Calculations on the (010) surface of CdSnO3 [P21/m] (6.5 Å film) with SG4 yield a surface ionization energy of 5.97 eV.

Calculations on Ba2LaBiO6 [Pn-3] with DFT-r2SCAN yield a volume of 17.1 Å³ per atom.

With DFT-HSE06, we obtain for PbHfS₃ [Pnma] a calculated least direct gap of 2.17 eV, a calculated band gap with spin-orbit coupling of 2.01 eV and a calculated least direct gap with spin-orbit coupling of 2.16 eV.

With DFT-r2SCAN, we obtain for Pd₂GaSn₃ [Pcca] an energy of formation of -0.34 eV per atom.

With HSE06 with spin–orbit coupling, we obtain for n-type conduction in La₂HfN₂S₂ [I4/mmm] a Seebeck coefficient at 300 K (doping 1e+18 per cm³) of -440 μV/K, a Seebeck coefficient at 300 K (doping 1e+19 per cm³) of -254 μV/K, a Seebeck coefficient at 300 K (doping 1e+20 per cm³) of -108 μV/K and a Seebeck coefficient at 300 K (doping 1e+21 per cm³) of -30 μV/K.

Calculations on Ni₆GaB₂ [Immm] with DFT-r2SCAN yield a colour CIELAB (L*) of 82, a colour CIELAB (a*) of -2, a colour CIELAB (b*) of 6 and a colour CIELAB (C*) of 7.

With DFT-PBEsol, we obtain for Sc₄As₃Se [Cmmm] an elastic Debye temperature of 421.1 K.

With DFT-HSE06, we obtain for Rb2CuInCl6 [Fm-3m] a calculated band gap of 1.25 eV.